We ran r2SCAN+rVV10 on Pnma Sb2Se3(100) on P4/nmm AgLaOS(102) and found that its work per unit area to separate the interface into two free surfaces is 0.59 J/m^2, its closest atomic contact across the interface is 2.28 Å and its potential step due to the interface dipole is 0.55 eV.

When Mn3Fe5 [R32] is calculated with DFT (PBEsol), the lowest optical-branch frequency at the BZ center (negative for an imaginary mode) is 147.8 cm-1.

When ordered Hf0.5Ti0.5SnC2 [P3m1, trigonal] is calculated with HSE06 hybrid DFT, the elastic tensor component C13 is 84.81 GPa, the elastic tensor component C33 is 279.2 GPa, the elastic tensor component C44 is 44.93 GPa, the Hill-averaged Poisson ratio is 0.313, the longitudinal wave speed c_L in a polycrystal is 5.877 km/s and the transverse elastic wave velocity in the polycrystal is 3.067 km/s.

When La2HfO5 [C2/c, monoclinic] is calculated with r2SCAN meta-GGA, the magnetization M is 0.00 μB/atom.

When a (111)-oriented surface of LiBa2Fe2N3 [C2/c, monoclinic] is calculated with r2SCAN meta-GGA (remark: may be polar), the surface energy σ is 0.63 J/m^2.

We ran HSE06 hybrid DFT on Li2ScBr5 [Cm, monoclinic] and found that its computed E_g is 4.62 eV.

When RuRh2Al8 [Immm, orthorhombic] is calculated with r2SCAN meta-GGA, the incompressibility is 150 GPa.

When the 2D heterostructure WSe2/BiI3 is calculated with HSE06 with r2SCAN's spin-orbit shift, the computed band gap of BiI3 is 2.16 eV and the computed band gap of WSe2 is 1.72 eV.

When AlTi4N3(0001) [P63/mmc] on a ZnSe(111)A [F-43m] substrate is calculated with r2SCAN+rVV10, the closest atomic contact across the interface is 2.52 Å and the potential step due to the interface dipole is 1.39 eV.

When ML arsenene contacted by 1T-TaS2 is calculated with r2SCAN+rVV10 with HSE06 band edges (remark: this method failed a lab check: a barrier's change between two contacts, against spectra), the Φ_Bn is 1.31 eV and the Φ_Bp is 0.795 eV.

We ran r2SCAN meta-GGA on Na2Ti6O13 [C2/m] and found that its energy above the convex hull is 0.0 meV/atom, its E_coh is 6.36 eV per atom and its crystallographic density D_x is 3.51 g cm⁻³.

When the C-Sc pair (C_O–Sc_Zr) in baddeleyite (zirconium dioxide) is calculated with HSE06 hybrid DFT, the net magnetic moment of the defect with charge +5 is 0 μ_B, the net magnetic moment of the defect with charge +1 is 2 μ_B and the net magnetic moment of the defect with charge -3 is 0 μ_B.

When LiTi2O4 [C2/m, monoclinic] is calculated with r2SCAN+U, the m* of holes at 2° from the a-axis is 0.73 mₑ, the hole effective mass along the b axis is 5.6 mₑ and the m_h at 2° to the (001) plane normal is 18 mₑ.

When the C-Mg pair (C_P–Mg_In) in zinc-blende indium(III) phosphide [F-43m, cubic] is calculated with HSE06 hybrid DFT (remark: the host may rearrange around C_P–Mg_In(+2)), the binding energy of the complex (Fermi level at the valence band maximum, positive if bound) is 0.21 eV.

When VAl [Cmmm] is calculated with r2SCAN + SOC, the orbital contribution to the V magnetic moment with spins oriented along the c axis is -0.014 μ_B and the V orbital magnetic moment (spin quantization axis along b) is -0.011 μ_B.

When Gd2W4O15 [P21/c] is calculated with HSE06 hybrid DFT, the high-frequency dielectric constant is 3.17, the index of refraction (n) is 1.78, the birefringence is 0.049, the normal-incidence reflectance below the band gap is 0.079 and the electronic polarizability is 34.4 Å³ per formula unit.